BaAuPuS3 in Cmcm by r2SCAN meta-GGA -> number of electrons in occupied 5p states per Ba atom 6.0, DOS-weighted average of E − E_VBM over occupied Ba 5p states -13.79 eV, number of electrons in occupied 5d states per Au atom 9.5, DOS-weighted average of E − E_VBM over occupied Au 5d states -4.71 eV, number of electrons in occupied 6d states per Pu atom 2.2, number of electrons in occupied 5f states per Pu atom 5.4